DFT results

Compound  Symmetry  Functional  Result
Mg2ScUO6  R3  HSE06 hybrid DFT  theoretical band gap 4.0 eV
NaCdP  P6_3/mmc  vdW-DF3-opt1  formation energy -0.3 eV/atom
Ru3Si  P4/mmm  PBEsol+DMFT at 600 K with a fixed double counting  magnetic ions' share of the states at the poorer edge of the gap by DMFT, taken as 0 if there is no gap or a wide band sets it 0.00 %
La2Y3Ge4  P21/c  r2SCAN meta-GGA  nearest neighbours (Ge–Ge) 2.81 Å; nearest neighbours (Y–Ge) 2.89 Å; nearest neighbours (La–Ge) 3.09 Å